Computed values

Zr5Mn4Ir (P4/mmm) was studied in r²SCAN, where its unscreened free-carrier plasma energy ħω_p equals 2.45 eV, its lowest bare plasma energy over all polarisations equals 0.91 eV, its first (lowest) plasmon energy equals 14.75 eV, its plasmonic quality factor −ε_1/ε_2 at 633 nm equals 0.16, its opaque-surface solar absorptance α_sol equals 40 % and its visible transmittance T_vis at a film thickness of 10 nm equals 19 %.
La3Al4Ge4 (C2/m) was studied in r²SCAN, where its unscreened free-carrier plasma energy ħω_p equals 3.05 eV, its lowest bare plasma energy over all polarisations equals 2.50 eV, its first (lowest) plasmon energy equals 13.99 eV, its plasmonic quality factor −ε_1/ε_2 at 633 nm equals 0.16, its opaque-surface solar absorptance α_sol equals 41 % and its visible transmittance T_vis at a film thickness of 10 nm equals 27 %.
Ca2Ga (Pnma) was studied in r²SCAN, where its unscreened free-carrier plasma energy ħω_p equals 1.90 eV, its lowest bare plasma energy over all polarisations equals 1.51 eV, its first (lowest) plasmon energy equals 11.05 eV, its plasmonic quality factor −ε_1/ε_2 at 633 nm equals 0.22, its opaque-surface solar absorptance α_sol equals 45 % and its visible transmittance T_vis at a film thickness of 10 nm equals 29 %.
CaAgZnSn2 (I-4m2) was studied in r²SCAN, where its unscreened free-carrier plasma energy ħω_p equals 4.56 eV, its lowest bare plasma energy over all polarisations equals 3.85 eV, its first (lowest) plasmon energy equals 12.29 eV, its opaque-surface solar absorptance α_sol equals 46 %, its visible transmittance T_vis at a film thickness of 10 nm equals 25 % and its bandwidth of hyperbolic dispersion equals 0.28 eV.
Within r²SCAN, TiNiPdPt (I-4m2) is found to have an unscreened free-carrier plasma energy ħω_p of 3.81 eV, a lowest bare plasma energy over all polarisations of 3.56 eV, a first (lowest) plasmon energy of 22.60 eV, an opaque-surface solar absorptance α_sol of 41 %, a visible transmittance T_vis at a film thickness of 10 nm of 9 % and a bandwidth of hyperbolic dispersion of 0.00 eV.
Within r²SCAN, Ir2AgSn4 (R-3m) is found to have an unscreened free-carrier plasma energy ħω_p of 5.37 eV, a lowest bare plasma energy over all polarisations of 2.92 eV, a first (lowest) plasmon energy of 15.18 eV, a plasmonic quality factor −ε_1/ε_2 at 633 nm of 0.14, an opaque-surface solar absorptance α_sol of 41 % and a visible transmittance T_vis at a film thickness of 10 nm of 32 %.
Within r²SCAN, Sr2AuSi (Amm2) is found to have an unscreened free-carrier plasma energy ħω_p of 2.82 eV, a lowest bare plasma energy over all polarisations of 1.73 eV, a first (lowest) plasmon energy of 10.71 eV, an opaque-surface solar absorptance α_sol of 56 %, a visible transmittance T_vis at a film thickness of 10 nm of 40 % and a bandwidth of hyperbolic dispersion of 0.00 eV.
ordered Hf0.5Ti0.5Bi2 (I422) was studied in r2SCAN+rVV10, where its unscreened free-carrier plasma energy ħω_p equals 2.39 eV, its lowest bare plasma energy over all polarisations equals 2.03 eV, its first (lowest) plasmon energy equals 16.94 eV, its opaque-surface solar absorptance α_sol equals 41 %, its visible transmittance T_vis at a film thickness of 10 nm equals 14 % and its bandwidth of hyperbolic dispersion equals 0.00 eV.
Within r²SCAN, Ni2PtSb6 (P-31m) is found to have an unscreened free-carrier plasma energy ħω_p of 3.18 eV, a lowest bare plasma energy over all polarisations of 2.48 eV, a first (lowest) plasmon energy of 16.45 eV, an opaque-surface solar absorptance α_sol of 37 %, a visible transmittance T_vis at a film thickness of 10 nm of 9 % and a bandwidth of hyperbolic dispersion of 0.00 eV.
Within r²SCAN, Sr3Au4Zn2 (C2/m) is found to have an unscreened free-carrier plasma energy ħω_p of 4.30 eV, a lowest bare plasma energy over all polarisations of 3.39 eV, a first (lowest) plasmon energy of 7.27 eV, a plasmonic quality factor −ε_1/ε_2 at 633 nm of 0.46, an opaque-surface solar absorptance α_sol of 37 % and a visible transmittance T_vis at a film thickness of 10 nm of 37 %.
Ni3Au2Ga8 (Cmmm) was studied in r²SCAN, where its unscreened free-carrier plasma energy ħω_p equals 5.65 eV, its lowest bare plasma energy over all polarisations equals 5.21 eV, its first (lowest) plasmon energy equals 14.96 eV, its plasmonic quality factor −ε_1/ε_2 at 633 nm equals 0.40, its opaque-surface solar absorptance α_sol equals 33 % and its visible transmittance T_vis at a film thickness of 10 nm equals 22 %.
Pd12PtBi3 (P4/mmm) was studied in r²SCAN, where its unscreened free-carrier plasma energy ħω_p equals 2.29 eV, its lowest bare plasma energy over all polarisations equals 1.91 eV, its plasmonic quality factor −ε_1/ε_2 at 633 nm equals 0.21, its opaque-surface solar absorptance α_sol equals 33 %, its visible transmittance T_vis at a film thickness of 10 nm equals 15 % and its bandwidth of hyperbolic dispersion equals 0.00 eV.
Within r²SCAN, HfTaFe4 (F-43m) is found to have an unscreened free-carrier plasma energy ħω_p of 3.58 eV, a first (lowest) plasmon energy of 19.83 eV, an opaque-surface solar absorptance α_sol of 41 %, a visible transmittance T_vis at a film thickness of 10 nm of 14 % and a mean imaginary part of the interband dielectric function from 800 to 2500 nm of 33.
Within r²SCAN, ZrRh2Ag (P4/mmm) is found to have an unscreened free-carrier plasma energy ħω_p of 4.26 eV, a lowest bare plasma energy over all polarisations of 3.72 eV, a first (lowest) plasmon energy of 9.54 eV, an opaque-surface solar absorptance α_sol of 43 %, a visible transmittance T_vis at a film thickness of 10 nm of 10 % and a bandwidth of hyperbolic dispersion of 0.00 eV.
Within r²SCAN, Cu2Au8Sn (C2/m) is found to have an unscreened free-carrier plasma energy ħω_p of 6.38 eV, a lowest bare plasma energy over all polarisations of 6.21 eV, a plasmonic quality factor −ε_1/ε_2 at 633 nm of 1.3, an opaque-surface solar absorptance α_sol of 25 %, a visible transmittance T_vis at a film thickness of 10 nm of 35 % and a bandwidth of hyperbolic dispersion of 0.00 eV.
YAlB4 (Pbam) was studied in r²SCAN, where its unscreened free-carrier plasma energy ħω_p equals 4.09 eV, its lowest bare plasma energy over all polarisations equals 3.24 eV, its first (lowest) plasmon energy equals 18.90 eV, its opaque-surface solar absorptance α_sol equals 46 % and its bandwidth of hyperbolic dispersion equals 0.04 eV.
Within r²SCAN, CaPd7Sb2 (I4/mmm) is found to have an unscreened free-carrier plasma energy ħω_p of 4.38 eV, a lowest bare plasma energy over all polarisations of 4.23 eV, a plasmonic quality factor −ε_1/ε_2 at 633 nm of 0.20, an opaque-surface solar absorptance α_sol of 41 %, a visible transmittance T_vis at a film thickness of 10 nm of 26 % and a bandwidth of hyperbolic dispersion of 0.00 eV.
Ti3CS3 (P21/m) was studied in r²SCAN, where its unscreened free-carrier plasma energy ħω_p equals 1.97 eV, its lowest bare plasma energy over all polarisations equals 0.78 eV, its first (lowest) plasmon energy equals 21.42 eV, its opaque-surface solar absorptance α_sol equals 56 %, its visible transmittance T_vis at a film thickness of 10 nm equals 38 % and its bandwidth of hyperbolic dispersion equals 0.49 eV.
Within r²SCAN, MoFeCo6 (P4/mmm) is found to have an unscreened free-carrier plasma energy ħω_p of 4.04 eV, a plasmonic quality factor −ε_1/ε_2 at 633 nm of 0.24, an opaque-surface solar absorptance α_sol of 32 %, a visible transmittance T_vis at a film thickness of 10 nm of 11 %, a bandwidth of hyperbolic dispersion of 0.00 eV and a mean imaginary part of the interband dielectric function from 800 to 2500 nm of 59.
Au4Ga (Cmmm) was studied in r²SCAN, where its unscreened free-carrier plasma energy ħω_p equals 7.53 eV, its lowest bare plasma energy over all polarisations equals 7.34 eV, its plasmonic quality factor −ε_1/ε_2 at 633 nm equals 2.1, its opaque-surface solar absorptance α_sol equals 21 %, its visible transmittance T_vis at a film thickness of 10 nm equals 37 % and its bandwidth of hyperbolic dispersion equals 0.00 eV.
Ni2FeO4 (Fd-3m) was studied in r2SCAN+U, where its unscreened free-carrier plasma energy ħω_p equals 1.80 eV, its first (lowest) plasmon energy equals 1.32 eV, its width of the transparent region above the plasmon frequency equals 0.29 eV, its opaque-surface solar absorptance α_sol equals 71 %, its visible transmittance T_vis at a film thickness of 10 nm equals 70 % and its mean imaginary part of the interband dielectric function from 800 to 2500 nm equals 6.7.
Mg3Pd4Al7 (C2/m) was studied in r²SCAN, where its unscreened free-carrier plasma energy ħω_p equals 4.92 eV, its lowest bare plasma energy over all polarisations equals 3.87 eV, its first (lowest) plasmon energy equals 15.67 eV, its plasmonic quality factor −ε_1/ε_2 at 633 nm equals 0.64, its opaque-surface solar absorptance α_sol equals 28 % and its visible transmittance T_vis at a film thickness of 10 nm equals 20 %.
Mg3Zn3Ga (C2/m) was studied in r²SCAN, where its unscreened free-carrier plasma energy ħω_p equals 6.04 eV, its lowest bare plasma energy over all polarisations equals 4.69 eV, its first (lowest) plasmon energy equals 12.22 eV, its plasmonic quality factor −ε_1/ε_2 at 633 nm equals 0.68, its opaque-surface solar absorptance α_sol equals 22 % and its visible transmittance T_vis at a film thickness of 10 nm equals 11 %.
Within r²SCAN, Ag5CuSe4 (Immm) is found to have an unscreened free-carrier plasma energy ħω_p of 3.79 eV, a lowest bare plasma energy over all polarisations of 2.53 eV, a first (lowest) plasmon energy of 1.76 eV, a width of the transparent region above the plasmon frequency of 0.00 eV, an opaque-surface solar absorptance α_sol of 59 % and a visible transmittance T_vis at a film thickness of 10 nm of 58 %.
Ni8BAs2 (C2/m) was studied in r²SCAN, where its unscreened free-carrier plasma energy ħω_p equals 3.70 eV, its lowest bare plasma energy over all polarisations equals 2.95 eV, its first (lowest) plasmon energy equals 17.72 eV, its plasmonic quality factor −ε_1/ε_2 at 633 nm equals 0.09, its opaque-surface solar absorptance α_sol equals 42 % and its visible transmittance T_vis at a film thickness of 10 nm equals 26 %.
Within r2SCAN+rVV10, SrCuTe2Se4 (I-42m) is found to have an unscreened free-carrier plasma energy ħω_p of 3.66 eV, a lowest bare plasma energy over all polarisations of 2.22 eV, a first (lowest) plasmon energy of 15.89 eV, a plasmonic quality factor −ε_1/ε_2 at 633 nm of 0.23, an opaque-surface solar absorptance α_sol of 51 % and a visible transmittance T_vis at a film thickness of 10 nm of 49 %.
Within r²SCAN, ScMg5Pt6 (Cmmm) is found to have an unscreened free-carrier plasma energy ħω_p of 5.96 eV, a lowest bare plasma energy over all polarisations of 4.82 eV, a first (lowest) plasmon energy of 16.31 eV, a plasmonic quality factor −ε_1/ε_2 at 633 nm of 0.59, an opaque-surface solar absorptance α_sol of 32 % and a visible transmittance T_vis at a film thickness of 10 nm of 27 %.
CoPtZn2 (P4/mmm) was studied in r²SCAN, where its unscreened free-carrier plasma energy ħω_p equals 5.13 eV, its first (lowest) plasmon energy equals 15.48 eV, its plasmonic quality factor −ε_1/ε_2 at 633 nm equals 0.33, its opaque-surface solar absorptance α_sol equals 36 %, its visible transmittance T_vis at a film thickness of 10 nm equals 21 % and its mean imaginary part of the interband dielectric function from 800 to 2500 nm equals 38.
Within r²SCAN, NdCrGe3 (P63/mmc) is found to have an unscreened free-carrier plasma energy ħω_p of 2.18 eV, a lowest bare plasma energy over all polarisations of 1.36 eV, a first (lowest) plasmon energy of 16.00 eV, an opaque-surface solar absorptance α_sol of 46 %, a visible transmittance T_vis at a film thickness of 10 nm of 15 % and a bandwidth of hyperbolic dispersion of 0.00 eV.
Sr2Au3In (Fmmm) was studied in r²SCAN, where its unscreened free-carrier plasma energy ħω_p equals 4.41 eV, its lowest bare plasma energy over all polarisations equals 3.97 eV, its first (lowest) plasmon energy equals 8.18 eV, its plasmonic quality factor −ε_1/ε_2 at 633 nm equals 0.82, its opaque-surface solar absorptance α_sol equals 36 % and its visible transmittance T_vis at a film thickness of 10 nm equals 43 %.
ErMn2 (P63/mmc) was studied in r²SCAN, where its unscreened free-carrier plasma energy ħω_p equals 1.07 eV, its first (lowest) plasmon energy equals 14.20 eV, its plasmonic quality factor −ε_1/ε_2 at 633 nm equals 0.09, its opaque-surface solar absorptance α_sol equals 46 %, its visible transmittance T_vis at a film thickness of 10 nm equals 30 % and its mean imaginary part of the interband dielectric function from 800 to 2500 nm equals 35.
CaRh2B2 (I4/mmm) was studied in r²SCAN, where its unscreened free-carrier plasma energy ħω_p equals 2.04 eV, its lowest bare plasma energy over all polarisations equals 1.57 eV, its first (lowest) plasmon energy equals 13.97 eV, its opaque-surface solar absorptance α_sol equals 51 %, its visible transmittance T_vis at a film thickness of 10 nm equals 38 % and its bandwidth of hyperbolic dispersion equals 0.00 eV.